Computed values

Task: estimate the PET-OMat-S+D3(BJ) (machine-learned potential) result for Ga2PAs (C2/m).
Answer: unit cell volume (16 atoms) 349.0 Å³ and volume per atom 21.81 Å³

Task: estimate the r²SCAN result for La3MgN (Pm-3m, #221).
Answer: unit-cell volume 139.2 Å³, number of formula units Z 1 and volume per atom 27.84 Å³

Q: What does GGA-PBEsol give for L12 PtCo3?
A: The volume of the conventional unit cell (Z = 1) is 46.85 Å³.

Q: What does MACE-MPA-0 (machine-learned potential) give for ordered Ba0.5Sr0.5HfO3 (Fm-3m, #225)?
A: The unit-cell volume (40 atoms) is 581.5 Å³ and the volume per atom is 14.54 Å³.

Q: What does GGA-PBEsol give for tetragonal Ba2CoSi2O7?
A: The cell volume (24 atoms) is 360.0 Å³.

Task: estimate the r2SCAN+rVV10 result for Al2HfS5 (P63mc, #186).
Answer: unit cell volume 329.8 Å³ and number of formula units Z 2

Q: What does GGA-PBEsol give for CuNiP (F-43m)?
A: The unit cell volume is 147.9 Å³ and the number of formula units Z is 4.

Q: What does r2SCAN+U give for Na2CaVCl6 (R3, #146)?
A: The unit cell volume (hexagonal axes, 30 atoms) is 726.9 Å³.

Q: What does r2SCAN+rVV10 give for 1T-PdS2?
A: The volume of the conventional unit cell (Z = 1) is 52.65 Å³.

Q: What does MACE-MPA-0 (machine-learned potential) give for ZnCdSn2O6 (R3, #146)?
A: The unit cell volume (hexagonal axes) is 379.7 Å³, the number of formula units Z is 3 and the volume per atom is 12.66 Å³.

Q: What does HSE06+D3(BJ) give for SrBi2O4 (C2/m, #12)?
A: The volume of the unit cell (Z = 4) is 481.1 Å³.

Q: What does HSE give for γ-Fe2WO6?
A: The unit cell volume is 378.0 Å³, the number of atoms in the cell is 36 and the volume per atom is 10.50 Å³.

Task: estimate the SevenNet-l3i5 (machine-learned potential) result for ordered Al0.25In0.75O (Amm2, #38).
Answer: unit cell volume (16 atoms) 284.5 Å³

Q: What does r2SCAN+D3(BJ) give for TiSiO4 (Cmmm, #65)?
A: The unit-cell volume (Z = 2) is 108.3 Å³.

Task: estimate the DFT-LDA result for MgGa3 (Pm-3m, #221).
Answer: volume of the unit cell 68.41 Å³, number of atoms in the cell 4 and volume per atom 17.10 Å³

Q: What does r²SCAN give for RhGe5P3 (P1)?
A: The volume of the conventional unit cell (9 atoms) is 167.8 Å³.

Task: estimate the MACE-MPA-0 (machine-learned potential) result for Hf5ZrO6 (P-6, #174).
Answer: unit cell volume (12 atoms) 153.4 Å³

Q: What does r²SCAN give for YFeGe3 (I4mm, #107)?
A: The unit cell volume is 177.4 Å³ and the number of atoms in the cell is 10.

Q: What does DFT-LDA give for ZrGeO4 (I41md, #109)?
A: The unit cell volume (24 atoms) is 261.4 Å³.

Task: estimate the r²SCAN result for InAlSe2 (P-6m2, #187).
Answer: conventional cell volume 227.0 Å³, number of formula units Z 2 and volume per atom 28.37 Å³

Task: estimate the GGA-PBEsol result for DyCu2Al2 (I4/mmm, #139).
Answer: volume of the unit cell 167.2 Å³, number of atoms in the cell 10 and volume per atom 16.72 Å³

Q: What does r2SCAN+rVV10 give for ordered Ba2AuAs0.25P0.75 (Pm-3m, #221)?
A: The unit-cell volume is 483.5 Å³, the number of atoms in the cell is 16 and the volume per atom is 30.22 Å³.

Q: What does r²SCAN give for ThRh2Ga (P63/mmc, #194)?
A: The cell volume is 150.5 Å³ and the number of atoms in the cell is 8.

Q: What does SevenNet-0 (machine-learned potential) give for GeSi3 (Pmn21, #31)?
A: The conventional cell volume is 170.4 Å³ and the number of formula units Z is 2.

Q: What does MACE-MPA-0 (machine-learned potential) give for CdHgBi2As2 (Pm)?
A: The unit cell volume is 175.6 Å³ and the number of formula units Z is 1.

Task: estimate the HSE result for AgCuZnAl (F-43m, #216).
Answer: unit cell volume 234.6 Å³ and number of formula units Z 4

Q: What does r²SCAN give for CsRbS (P63/mmc, #194)?
A: The conventional cell volume is 213.2 Å³ and the number of formula units Z is 2.

Q: What does r2SCAN+rVV10 give for Cu2Be2GeO5 (P21/m)?
A: The cell volume V (40 atoms) is 358.8 Å³.

Q: What does GGA-PBE give for KLiTe (P4/nmm)?
A: The conventional cell volume is 182.1 Å³ and the number of formula units Z is 2.

Q: What does GGA-PBEsol give for HgF2 (Pnma)?
A: The unit cell volume (Z = 4) is 156.4 Å³.

Task: estimate the PET-OMAD-S+D3(BJ) (machine-learned potential) result for B1 MgSe.
Answer: conventional cell volume 155.1 Å³, number of atoms in the cell 8 and volume per atom 19.38 Å³

Task: estimate the GGA-PBE result for Ta4Ru2C3N3 (P-62m, #189).
Answer: cell volume V (12 atoms) 129.5 Å³